Calculated properties

At the hybrid DFT (HSE06) level, CsBH4 (F-43m) shows a unit cell volume of 399.2 Å³ and a number of atoms in the cell of 24.
At the r2SCAN+U level, CdNpVO6 (C2/c) shows a unit cell volume (36 atoms) of 514.1 Å³.